Computed values

GaAlBSb3 in Imm2, no. 44 / LAK / unit cell volume (12 atoms): 318.4 Å³ / volume per atom: 26.54 Å³
Tl2MgSiO4 in Pc, no. 7 / r²SCAN / conventional cell volume (16 atoms): 246.7 Å³
periclase (MgO) / GGA-PBEsol / volume of the conventional unit cell: 74.86 Å³ / number of formula units Z: 4
Y3Li2Ag in P4/mmm, no. 123 / GGA-PBEsol / conventional cell volume: 144.9 Å³ / number of formula units Z: 1
Bi3Te2Se in P-3m1 / PBE+D4 / volume of the conventional unit cell (Z = 2): 389.4 Å³
Ag8Si in I4/mmm, no. 139 / MACE-MPA-0 (machine-learned potential) / unit-cell volume (Z = 2): 316.5 Å³
TaNb3P4 in Pmm2 / MACE-MPA-0 (machine-learned potential) / conventional cell volume (8 atoms): 124.1 Å³ / volume per atom: 15.51 Å³
YIr in P63/mmc / HSE (remark: doubtful: it relaxed to a cell whose proportions differ from the given one's by over 8%) / conventional cell volume: 89.54 Å³ / number of atoms in the cell: 4
CsBI4 in Pnma, no. 62 / r²SCAN / volume of the unit cell (24 atoms): 1054 Å³ / volume per atom: 43.91 Å³
Zr4Cr3N7 in C2/m, no. 12 / GGA-PBEsol / cell volume V: 296.8 Å³ / number of formula units Z: 2
InGaTe2 in C2/c / r2SCAN+rVV10 / cell volume V: 1059 Å³ / number of atoms in the cell: 32
Sn2Ge3Pb7 in P3m1, no. 156 / rSCAN / conventional cell volume (12 atoms): 428.0 Å³ / volume per atom: 35.67 Å³
CoPtPdNi in Pmmm, no. 47 / MACE-MPA-0 (machine-learned potential) / volume of the unit cell: 53.77 Å³ / number of atoms in the cell: 4
La4CuNiO8 in C2/m, no. 12 / r2SCAN+U / unit cell volume: 380.0 Å³ / number of atoms in the cell: 28 / volume per atom: 13.57 Å³
SrHBr in P4/nmm, no. 129 / r²SCAN / conventional cell volume: 130.8 Å³ / number of formula units Z: 2
TiW in Cmmm, no. 65 / GGA-PBE / conventional cell volume: 64.60 Å³ / number of atoms in the cell: 4 / volume per atom: 16.15 Å³
CsCl-type MgRh in Pm-3m, no. 221 / r²SCAN / volume of the conventional unit cell (Z = 1): 29.52 Å³
TaNbRu3 in I4mm / r²SCAN / unit cell volume (Z = 2): 156.6 Å³ / volume per atom: 15.66 Å³
CsLiCdSe2 in I-4m2, no. 119 / HSE / unit cell volume: 290.7 Å³ / number of formula units Z: 2
BaAuP in P63/mmc / r²SCAN / cell volume: 154.7 Å³ / number of atoms in the cell: 6 / volume per atom: 25.79 Å³
ZrCrN2 in P-6m2, no. 187 / GGA-PBE (remark: doubtful) / unit-cell volume (4 atoms): 42.38 Å³
Ba2GaNbO6 in Fm-3m / r²SCAN / unit-cell volume (40 atoms): 524.4 Å³
Mg2Ge3O8 in P4_332, no. 212 / HSE / unit cell volume (Z = 4): 560.6 Å³
SrTi2Cr2O9 in Pmmn, no. 59 / PBE+U / cell volume V: 349.4 Å³ / number of formula units Z: 2